With DFT (r2SCAN), we obtain for CoGa2S4 in I-4 (at 600 K) a size of cubic forces relative to harmonic forces in per cent for classical thermal motion of 25, a percent of heat-carrying phonon scattering due to four-phonon processes of 12 and a coherences' conductivity κ_C as a percentage of total lattice thermal conductivity of 1.
Calculations on D03 Fe3Co in Fm-3m (at 600 K) with DFT (r2SCAN) yield a size of cubic forces relative to harmonic forces in per cent for classical thermal motion of 15, a percent of heat-carrying phonon scattering due to four-phonon processes of 27 and a coherences' conductivity κ_C as a percentage of total lattice thermal conductivity of 2.
With DFT (r2SCAN), we obtain for FO12Se4Y3 in P6_3, hexagonal (at a temperature of 300 K) a size of cubic forces relative to harmonic forces in per cent for classical thermal motion of 15, a percent of heat-carrying phonon scattering due to four-phonon processes of 25 and a coherences' conductivity κ_C as a percentage of total lattice thermal conductivity of 39.
With DFT (r2SCAN), we obtain for T2-Al2C2Mg (at a temperature of 600 K) a size of cubic forces relative to harmonic forces in per cent for classical thermal motion of 18, a percent of heat-carrying phonon scattering due to four-phonon processes of 14 and a coherences' conductivity κ_C as a percentage of total lattice thermal conductivity of 7.